KLa$_4$BiSe$_8$ in I-4 / r2SCAN / volume of the conventional unit cell (28 atoms): 768.9 Å³